HSE06 gives P substituting for As in Sc3AsS2 (P-3m1) (1 in 4) an energy of substitution of -0.38 eV.
HSE06 predicts that the point defect As_O (site 1 of 4) in La2 Nb1 O8 Ta1 (C2, monoclinic) (1 out of 16) (remark: doubtful: it includes the strain energy of another functional's geometry) has an energy of substitution of 7.23 eV.
PET-OMat-S (machine-learned potential) predicts that the point defect Cd_Zn (site 2 of 2) in Mg1 O4 Sn1 Zn2 (Cm, monoclinic) (1 out of 8) has an energy of substitution of 0.62 eV.
PET-OMat-S (machine-learned potential) predicts that Ga substituting for In (8-fold site) in La3Zn8In3 (C2/m) (1 in 6) has an energy of substitution of -0.10 eV.